B2C2Lu (space group P4/mbm) by r²SCAN, harmonic, at constant volume → CV(298 K) from r2SCAN harmonic phonons 71.5 J/(mol K)
N4NbTi3 (space group Pm-3m), at: R by r²SCAN, harmonic, at constant volume → CV(298 K) from r2SCAN harmonic phonons 152.0 J/(mol K)